At the r²SCAN with HSE06 band edges level, Se at the P position (Se_P) in AlSiP (P3m1, No. 156) (1b position, (x, y, z) = (1/3, 2/3, 0.09), growth chemical potentials giving the defect its lowest E_form) shows a formation energy with Fermi level in mid gap of 0.11 eV. At the r²SCAN+rVV10 with HSE06 band edges level, In at the Ge position (In_Ge) in alpha-GeTe (R3m, No. 160) (at the chemical potential limit most favorable to the defect) (remark: further charges may be stable) shows a formation energy with Fermi level in mid gap of 0.58 eV. At the r²SCAN with HSE06 band edges level, B at the Si position (B_Si) in Ba2Si (Pnma, No. 62) (at the chemical potential limit most favorable to the defect) (remark: further charges may be stable) shows a formation energy with Fermi level in mid gap of 1.78 eV. According to r²SCAN with HSE06 band edges, a Zn-on-Cd antisite defect (Zn_Cd) in CdZnS2 (Pmc21, No. 26) (at the chemical potential limit most favorable to the defect) has a formation energy with Fermi level in mid gap of 0.05 eV. According to r²SCAN with HSE06 band edges, a Se-on-B antisite defect (Se_B) in Ag2B2SeS3 (C2, No. 5) (at the chemical potential limit most favorable to the defect) has a formation energy with Fermi level in mid gap of 1.73 eV. According to r²SCAN with HSE06 band edges, a Ca interstitial (Ca_i) in triclinic CaGe2O5 (at the chemical potential limit most favorable to the defect) has a formation energy with Fermi level in mid gap of 3.50 eV. At the r²SCAN with HSE06 band edges level, interstitial O in Y2(CO3)3 (I213) (in the growth that favours it most) shows a formation energy with Fermi level in mid gap of 2.78 eV. According to r²SCAN with HSE06 band edges, a H interstitial defect (H_i) in MgZnS2 (Pmc21, No. 26) (at the chemical potential limit most favorable to the defect) has a formation energy with Fermi level in mid gap of 1.83 eV. According to r²SCAN with HSE06 band edges, the O vacancy (V_O) in La2Cu2O2TeS (P4mm, No. 99) (at the chemical potential limit most favorable to the defect) (remark: further charges may be stable) has a formation energy with Fermi level in mid gap of 2.83 eV. According to r²SCAN with HSE06 band edges, the Sc vacancy (V_Sc) in Y2ScInS6 (R3, No. 146) (at the chemical potential limit most favorable to the defect) (remark: further charges may be stable) has a formation energy with Fermi level in mid gap of 1.92 eV. At the r²SCAN+rVV10 with HSE06 band edges level, Co at the Sc position (Co_Sc) in ScInTe3 (Cmc21, No. 36) (at the chemical potential limit most favorable to the defect) shows a formation energy with Fermi level in mid gap of 0.86 eV. According to r²SCAN with HSE06 band edges, the Ag vacancy (V_Ag) in AgMnO4 (P21/c, No. 14) (at the chemical potentials of the host's decomposition phases) has a formation energy with Fermi level in mid gap of 1.46 eV. According to r²SCAN+rVV10 with HSE06 band edges, the In vacancy (V_In) in In3AlSb4 (P-43m, No. 215) (at the chemical potential limit most favorable to the defect) (remark: further charges may be stable) has a formation energy with Fermi level in mid gap of 2.41 eV. At the r²SCAN with HSE06 band edges level, the Sb vacancy (V_Sb) in BaBiSbO6 (P-31c, No. 163) (at the chemical potentials of the host's decomposition phases) shows a formation energy with Fermi level in mid gap of 3.41 eV. According to r²SCAN with HSE06 band edges, La at the Y position (La_Y) in B1 YN (at the chemical potential limit most favorable to the defect) has a formation energy with Fermi level in mid gap of 0.56 eV. According to r²SCAN with HSE06 band edges, the Na vacancy (Vac_Na) in NaVO2F2 (P21, No. 4) (at the chemical potential limit most favorable to the defect) has a formation energy with Fermi level in mid gap of 1.53 eV. At the r²SCAN with HSE06 band edges level, Li at the Mg position (Li_Mg) in normal spinel MgIn2S4 (at the chemical potential limit most favorable to the defect) (remark: further charges may be stable) shows a formation energy with Fermi level in mid gap of 0.26 eV. At the r²SCAN with HSE06 band edges level, a F-on-O antisite defect (F_O) in Ba2Ti4O9F2 (C2/m, No. 12) (most favourable growth environment for this defect, position 4i, (x, y, z) = (0.12, 0, 0.35)) (remark: further charges may be stable) shows a formation energy with Fermi level in mid gap of -1.31 eV. According to r²SCAN with HSE06 band edges, a Sr-on-Ba antisite defect (Sr_Ba) in Ba3Sr4O7 (Immm, No. 71) (Wyckoff 2a (0, 0, 0), at the chemical potential limit that most favors the defect) (remark: Its formation energy is below zero at every Fermi level, so either the crystal takes up this defect in bulk, or a competing phase that would limit it isn't listed) has a formation energy with Fermi level in mid gap of -0.35 eV. At the r²SCAN with HSE06 band edges level, O at the N position (O_N) in Sr2ZnN2 (I4/mmm, No. 139) (at the chemical potential limit most favorable to the defect) (remark: further charges may be stable) shows a formation energy with Fermi level in mid gap of 0.61 eV. At the r²SCAN+rVV10 with HSE06 band edges level, a Te-on-Sn antisite defect (Te_Sn) in Sn2TeSe6 (C2/m, No. 12) (at the chemical potential limit most favorable to the defect) (remark: further charges may be stable) shows a formation energy with Fermi level in mid gap of 0.03 eV. At the r²SCAN with HSE06 band edges level, interstitial Cu in chalcopyrite CuAlS2 (I-42d) (in the growth that favours it most) (remark: further charges may be stable) shows a formation energy with Fermi level in mid gap of 2.02 eV. At the r²SCAN with HSE06 band edges level, Al on Zn's site in Ag2ZnSnS4 (I-42m) (in the growth that favours it most) shows a formation energy with Fermi level in mid gap of 0.28 eV. According to r²SCAN with HSE06 band edges, the Na vacancy (V_Na) in NaZnPO4 (P21/c, No. 14) (at the chemical potential limit most favorable to the defect) (remark: further charges may be stable) has a formation energy with Fermi level in mid gap of 0.25 eV.